DFT results

Task: estimate the DFT-r2SCAN result for a Ni12NbSb3(301) slab (Pmm2, no. 25) (spin-paired calculation).
Answer: surface energy 1.6 J/m2

Task: estimate the DFT-r2SCAN result for Ti2NiAg2S6 (P-31m, no. 162).
Answer: volume 18 Å³/atom

Q: What does DFT-HSE06 give for amorphous Si56La29Mg15 oxynitride with 34% N (remark: a learned potential made the glass)?
A: The computed gap with tail states is 4.159 eV.

Task: estimate the r²SCAN+rVV10 result for P4/nmm BiOCl(001) on Pnma Sb2S3(101), fit 2.
Answer: work of separation 0.215 J/m², shortest distance across 3.33 Å and interface dipole 0.251 eV